Formula; Symmetry; Functional; Result
cobalt monoboride; Cmcm; vdW-DF-cx; cell volume (Z = 4) 61.64 Å³
KTlInF7; Amm2; DFT (PBEsol); unit cell volume (Z = 2) 316.6 Å³
BaPdTe; Fdd2; hybrid DFT (HSE06); volume of the conventional unit cell (24 atoms) 706.7 Å³
NiCoTe2; P-4m2; r²SCAN+rVV10; "volume of the unit cell 85.72 Å³; number of formula units Z 1"
Tl2PdClBr3; Amm2; MACE-MPA-0 (machine-learned potential); "unit cell volume 521.5 Å³; number of atoms in the cell 14; volume per atom 37.25 Å³"
TaB6; P-3m1; DFT (r2SCAN); "unit cell volume 638.3 Å³; number of formula units Z 11"
Rb2SnPbAsBi; Pm; DFT (PBEsol); "cell volume V 445.8 Å³; number of atoms in the cell 12"
Nb4V3MoCr16; P-43m; DFT (PBEsol); "unit cell volume (Z = 1) 309.3 Å³; volume per atom 12.89 Å³"
Li2RhGa; Fm-3m; DFT (r2SCAN); "unit-cell volume 199.7 Å³; number of formula units Z 4"
Si3GeSn2; Imm2; DFT (PBEsol); "unit cell volume 297.3 Å³; number of formula units Z 2; volume per atom 24.77 Å³"
Ge3C; P3m1; DFT (PBEsol); "unit-cell volume 67.86 Å³; number of atoms in the cell 4"
Rb3Sr2Gd3O8; R-3m; DFT (PBE); "cell volume (hexagonal axes, Z = 3) 853.9 Å³; volume per atom 17.79 Å³"